Calculations on orthorhombic copper monoxide (Cccm, No. 66) with r²SCAN+U yield a mean altermagnetic splitting of 0.197 eV and a lead of the best altermagnetic order over the best other of 6.3 meV per magnetic atom.